Computed values

When Ti2GeWN6 (P2_1/c, #14) is calculated with DFT (r2SCAN), the formation energy is -0.8 eV/atom.
When HgMg5S2Se2Te2 (P1, #1) is calculated with vdW-DF3-opt1 (remark: doubtful), the reciprocal of the direction-averaged inverse hole effective mass is 0.717 m0.
When CaAgAsS4 (I-4) (I-4 order with 100% unlike pairs) is calculated with DFT (PBEsol), the mean atomic volume is 27 Å3/atom.
When Fe3Ba2O7 (P-42_1m, #113) is calculated with DFT (r2SCAN), the shear elastic modulus is 24 GPa and the Young's modulus E is 65 GPa.
When Sc2Si2O7(010) (C2/m) covered by HoRh(111) (Pm-3m) is calculated with r2SCAN+rVV10 (remark: this method failed a lab check: work of separation), the interface separation energy is 2.02 J/m².
We ran r2SCAN+U on Ti3SrO4 (P-1, #2) and found that its formation energy is -2.7 eV/atom.
We ran DFT (r2SCAN) on ScCoTe (F-43m, #216) (absolute temperature 300 K) and found that its lattice thermal conductivity κ_L is 15 W/(m K), its monoisotopic lattice thermal conductivity is 16 W/(m K), its phonon thermal conductivity for a grain size of 100 nm is 9.8 W/(m K), its lattice thermal diffusivity (D_lat) is 7.1 mm²/s, its C_V/V is 2.12 MJ/(m³ K) and its anharmonic phonon linewidth as a percentage of phonon frequency (weighted by heat capacity) is 0.44.
We ran r2SCAN+rVV10 shifted to the HSE06 gap on Rb6AtCl5 (C2/m, #12) and found that its refractive index extrapolated to infinite wavelength is 1.60, its ion-clamped dielectric constant is 2.56, its index of refraction at 589 nm is 1.62, its long-wavelength refractive-index anisotropy is 0.002, its birefringence (λ = 589 nm) is 0.002 and its Abbe number V_d is 37.
We ran DFT (r2SCAN) on a GaNiYGe2(131) slab (Cmmm, #65) (NiGaGe2-terminated, with 2 Y beneath) and found that its γ_surf is 1.1 J/m².
We ran r2SCAN+rVV10 on PaY2Na2S6 (C2/m, #12) and found that its formation energy relative to the convex hull is 46 meV/atom, its E_coh is 5.35 eV/atom, its ρ is 3.96 g/cc and its formation energy with SOC is -2.051 eV/atom.
When Zn7Ag (Fm-3m, #225) is calculated with DFT (r2SCAN), the ε_2^inter(0.5 eV) is 68, the ε_2^inter(0.75 eV) is 75, the ε_2^inter(1 eV) is 60, the ε_2^inter(1.25 eV) is 39, the ε_2^inter(1.5 eV) is 24 and the ε_2^inter(2 eV) is 11.
When HfPr2S5 (Pnma, #62) is calculated with DFT (r2SCAN), the Hf–S nearest-neighbor distance is 2.55 angstrom and the Pr–S nearest-neighbor distance is 2.91 angstrom.
When ordered AuScSe0.5S1.5 (Cm, #8) is calculated with TASK, the reciprocal of the direction-averaged inverse hole effective mass is 0.886 m0.
We ran DFT (r2SCAN) on Ga2In (Cmmm, #65) and found that its zz component of the In electric-field-gradient tensor in its principal axis system is -1.80 ×10²¹ V/m², its asymmetry parameter η of the In EFG tensor is 0.05, its In quadrupolar coupling magnitude is 33.7 MHz and its highest In NQR frequency is 5.61 MHz.
We ran r2SCAN with HSE06 band edges on Nd replacing Zn in rutile zinc fluoride (P4_2/mnm, #136) (at the allowed chemical potentials that minimize its formation energy) and found that its formation energy for E_F in the middle of the band gap is 0.01 eV.
When CN (Pnnm, #58) (absolute temperature 600 K) is calculated with DFT (r2SCAN), the median velocity of phonons carrying heat along the worst-conducting direction is 6.0 km s⁻¹ and the median τ of heat-carrying phonons along the direction of lowest κ is 7.9 ps.